| formula | space group | case | theory | remark | result |
|---|---|---|---|---|---|
| NbOF3 | Cmcm | interstitial O, in the growth that favours it most | r2SCAN+rVV10 with HSE06 band edges | - | formation energy with Fermi level at valence band top (charge +2) 0.10 eV; formation energy with Fermi level at valence band top (charge +1) 0.89 eV; formation energy with Fermi level at valence band top (charge 0) 2.78 eV; formation energy with Fermi level at valence band top (charge -1) 5.89 eV; formation energy with Fermi level at valence band top (charge -2) 8.68 eV |
| Cd4TeSeS2 | I-42m | interstitial H, in the growth that favours it most | r2SCAN+rVV10 with HSE06 band edges | - | formation energy with Fermi level at valence band top (charge +1) 0.33 eV; formation energy with Fermi level at valence band top (charge -1) 3.23 eV |
| rhombohedral SrZr4As6O24 | R-3, no. 148 | fluorine substituting for oxygen (F_O), 18f position, fractional coordinates 0.08, 0.22, 0.7, synthesis conditions most favouring the defect | r2SCAN with HSE06 band edges | - | formation energy with Fermi level at valence band top (charge +1) -2.09 eV; formation energy with Fermi level at valence band top (charge -1) 3.96 eV |
| orthorhombic tantalum(V) nitride | Cmcm, no. 63 | sulfur substituting for nitrogen (S_N), 8f site at (0, 0.05, 0.12), in equilibrium with the host's decomposition products | r2SCAN with HSE06 band edges | further charges may be stable | formation energy with Fermi level at valence band top (charge 0) 1.88 eV |
| rhombohedral ordered MgTe0.25Se0.75 | R3m, no. 160 | bromine substituting for selenium (Br_Se), 3a site (0, 0, 0.55), most favorable growth conditions for the defect | r2SCAN+rVV10 with HSE06 band edges | - | formation energy with Fermi level at valence band top (charge +1) -1.10 eV; formation energy with Fermi level at valence band top (charge 0) 1.29 eV; formation energy with Fermi level at valence band top (charge -1) 4.38 eV |
| CdZn3Se4 | P-4m2 | Nd on Cd's site, in the growth that favours it most | r2SCAN+rVV10 with HSE06 band edges | - | formation energy with Fermi level at valence band top (charge +1) 0.19 eV; formation energy with Fermi level at valence band top (charge 0) 2.27 eV |
| rhombohedral ordered In0.5Al0.5As | R3m, no. 160 | arsenic antisite on the indium site (As_In), defect formation energy minimized over growth conditions | r2SCAN+rVV10 with HSE06 band edges | - | formation energy with Fermi level at valence band top (charge +2) 0.40 eV; formation energy with Fermi level at valence band top (charge +1) 0.68 eV; formation energy with Fermi level at valence band top (charge 0) 1.36 eV; formation energy with Fermi level at valence band top (charge -1) 3.09 eV; formation energy with Fermi level at valence band top (charge -2) 4.82 eV |
| high-temperature clinoenstatite (magnesium metasilicate) | C2/c, no. 15 | magnesium interstitial (Mg_i), defect formation energy minimized over growth conditions | r2SCAN with HSE06 band edges | further charges may be stable | formation energy with Fermi level at valence band top (charge +2) -5.01 eV; formation energy with Fermi level at valence band top (charge 0) 7.58 eV |
| trigonal ordered In0.25Ga0.75N | P3m1, no. 156 | silicon substituting for gallium (Si_Ga), Wyckoff site 1b, x = 1/3, y = 2/3, z = 0.74, in equilibrium with the competing phases the host would decompose into | r2SCAN with HSE06 band edges | - | formation energy with Fermi level at valence band top (charge +1) -1.26 eV; formation energy with Fermi level at valence band top (charge 0) 0.58 eV |
| orthorhombic lead hydroxyiodide | Pnma, no. 62 | lead vacancy defect (Vac_Pb), in equilibrium with the host's decomposition products | r2SCAN with HSE06 band edges | - | formation energy with Fermi level at valence band top (charge +2) 2.39 eV; formation energy with Fermi level at valence band top (charge +1) 3.05 eV; formation energy with Fermi level at valence band top (charge 0) 3.28 eV; formation energy with Fermi level at valence band top (charge -1) 3.86 eV; formation energy with Fermi level at valence band top (charge -2) 4.68 eV |
| orthorhombic SnZnAsP | I2_12_12_1, no. 24 | tin vacancy defect (Vac_Sn), defect formation energy minimized over growth conditions | r2SCAN with HSE06 band edges | - | formation energy with Fermi level at valence band top (charge -4) 7.22 eV |
| BaIn2O4 | P21/m | In on Ba's site, in the growth that favours it most | r2SCAN with HSE06 band edges | further charges may be stable | formation energy with Fermi level at valence band top (charge +1) -0.72 eV; formation energy with Fermi level at valence band top (charge 0) 1.96 eV; formation energy with Fermi level at valence band top (charge -1) 4.59 eV |